Simulation summary

[DFT (r2SCAN)] orthorhombic inverse perovskite Ca3SiO [No. 62]: phonon entropy at 50 K = 10.0 J/(mol K), phonon entropy at 100 K = 38.5 J/(mol K), phonon entropy at 200 K = 95.5 J/(mol K), phonon entropy at 298 K = 138.0 J/(mol K), phonon entropy at 600 K = 220.0 J/(mol K), phonon entropy at 1000 K = 282.5 J/(mol K)
[DFT (r2SCAN)] tetragonal Na5Nd4Si4O16F [No. 82]: isochoric molar heat capacity at 50 K = 108 J/(mol K), isochoric molar heat capacity at 100 K = 276 J/(mol K), isochoric molar heat capacity at 200 K = 462 J/(mol K), isochoric molar heat capacity at 298 K = 561 J/(mol K), isochoric molar heat capacity at 600 K = 681 J/(mol K), isochoric molar heat capacity at 1000 K = 720 J/(mol K)
[r²SCAN+U] monoclinic BiCo2BP2O10 [No. 11]: phonon entropy at 50 K = 16 J/(mol K), phonon entropy at 100 K = 62 J/(mol K), phonon entropy at 200 K = 166 J/(mol K), phonon entropy at 298 K = 258 J/(mol K), phonon entropy at 600 K = 470 J/(mol K), phonon entropy at 1000 K = 656 J/(mol K)
[DFT (r2SCAN)] hexagonal UNi2Al3 [No. 191]: energy above the hull (EAH) = 4 meV/atom, E_coh = 4.79 eV/atom, total DOS at the Fermi energy = 0.46 per eV per atom, unrenormalized Sommerfeld coefficient γ_0 = 6.42 mJ/(mol K²), density ρ = 7.71 g/cc, formation enthalpy with spin-orbit coupling = -0.537 eV/atom; vs lab value: Sommerfeld coefficient = 120 mJ/(mol K²)
[DFT (r2SCAN)] hexagonal ZrNiCuAl [No. 186]: energy above the hull (EAH) = 8 meV/atom, E_coh = 4.98 eV/atom, total DOS at the Fermi energy = 0.52 per eV per atom, unrenormalized Sommerfeld coefficient γ_0 = 4.88 mJ/(mol K²), density ρ = 6.71 g/cc
[r²SCAN+rVV10] orthorhombic Ag3TeS4 [No. 31]: energy above the hull (EAH) = 132 meV/atom, E_coh = 3.00 eV/atom, total DOS at the Fermi energy = 0.36 per eV per atom, unrenormalized Sommerfeld coefficient γ_0 = 6.72 mJ/(mol K²), density ρ = 5.14 g/cc, formation enthalpy with spin-orbit coupling = 0.049 eV/atom
[DFT (r2SCAN)] monoclinic Ca5YbO6 [No. 12]: energy above the hull (EAH) = 6 meV/atom, E_coh = 5.66 eV/atom, total DOS at the Fermi energy = 0.23 per eV per atom, unrenormalized Sommerfeld coefficient γ_0 = 6.5 mJ/(mol K²), density ρ = 4.72 g/cc, formation enthalpy with spin-orbit coupling = -3.204 eV/atom
[r²SCAN+rVV10] tetragonal AgIn2AsTe2 [No. 119]: isochoric molar heat capacity at 50 K = 71.4 J/(mol K), isochoric molar heat capacity at 100 K = 115.2 J/(mol K), isochoric molar heat capacity at 200 K = 139.2 J/(mol K), isochoric molar heat capacity at 298 K = 144.6 J/(mol K), isochoric molar heat capacity at 600 K = 148.2 J/(mol K), isochoric molar heat capacity at 1000 K = 149.4 J/(mol K)